Simulation summary

Q: What does r²SCAN give for cubic Fe7Ni (Im-3m)?
A: The reflectance (450 nm) is 52 %, the reflectance (550 nm) is 56 %, the reflectance (633 nm) is 57 % and the reflectance (650 nm) is 58 %.

Q: What does r²SCAN give for orthorhombic Cu7Zn2Ga2 (Imm2)?
A: The reflectance (450 nm) is 52 %, the reflectance (550 nm) is 65 %, the reflectance (633 nm) is 80 % and the reflectance (650 nm) is 82 %.

Q: What does r²SCAN give for monoclinic CaNi2Sn2 (C2/m)?
A: The reflectance (450 nm) is 38 %, the reflectance (550 nm) is 44 %, the reflectance (633 nm) is 54 % and the reflectance (650 nm) is 57 %.

Q: What does r²SCAN+rVV10 give for hexagonal Th6RuTe2 (P-62m)?
A: The reflectance (450 nm) is 56 %, the reflectance (550 nm) is 67 %, the reflectance (633 nm) is 72 % and the reflectance (650 nm) is 72 %.

Q: What does r²SCAN+rVV10 give for trigonal Sr9Sb3N2 (P-3m1)?
A: The reflectance (450 nm) is 32 %, the reflectance (550 nm) is 23 %, the reflectance (633 nm) is 16 % and the reflectance (650 nm) is 15 %.

Q: What does r²SCAN give for tetragonal HfPd6Au (P4/mmm)?
A: The reflectance (450 nm) is 60 %, the reflectance (550 nm) is 55 %, the reflectance (633 nm) is 51 % and the reflectance (650 nm) is 50 %.

Task: estimate the r²SCAN result for tetragonal Y2Rh3PdGa4 (P-4m2).
Answer: reflectance (450 nm) 54 %, reflectance (550 nm) 51 %, reflectance (633 nm) 55 % and reflectance (650 nm) 57 %

Task: estimate the r²SCAN result for hexagonal CaCuAg (P-6m2).
Answer: reflectance (450 nm) 54 %, reflectance (550 nm) 69 %, reflectance (633 nm) 66 % and reflectance (650 nm) 65 %

Q: What does r²SCAN give for hexagonal Hf4InC3 (P63/mmc)?
A: The reflectance (450 nm) is 45 %, the reflectance (550 nm) is 49 %, the reflectance (633 nm) is 52 % and the reflectance (650 nm) is 52 %.

Q: What does r²SCAN give for orthorhombic CuZn2 (Pnma)?
A: The reflectance (450 nm) is 59 %, the reflectance (550 nm) is 36 %, the reflectance (633 nm) is 75 % and the reflectance (650 nm) is 77 %.

Task: estimate the r²SCAN result for tetragonal Ca2PtZn (P4/mmm).
Answer: reflectance (450 nm) 51 %, reflectance (550 nm) 70 %, reflectance (633 nm) 68 % and reflectance (650 nm) 68 %

Task: estimate the r²SCAN result for RbPt3 (Pmmn).
Answer: reflectance (450 nm) 55 %, reflectance (550 nm) 56 %, reflectance (633 nm) 56 % and reflectance (650 nm) 56 %

Task: estimate the r²SCAN result for YIrPtGe2 (P4/nmm).
Answer: reflectance (450 nm) 45 %, reflectance (550 nm) 45 %, reflectance (633 nm) 54 % and reflectance (650 nm) 55 %

Q: What does r²SCAN give for orthorhombic VWB2 (Amm2)?
A: The reflectance (450 nm) is 49 %, the reflectance (550 nm) is 53 %, the reflectance (633 nm) is 55 % and the reflectance (650 nm) is 55 %.

Task: estimate the r²SCAN result for tetragonal PrNi2Sb2 (P4/nmm).
Answer: reflectance (450 nm) 46 %, reflectance (550 nm) 51 %, reflectance (633 nm) 53 % and reflectance (650 nm) 53 %

Q: What does r²SCAN give for NiIr (C2/m)?
A: The reflectance (450 nm) is 69 %, the reflectance (550 nm) is 75 %, the reflectance (633 nm) is 77 % and the reflectance (650 nm) is 77 %.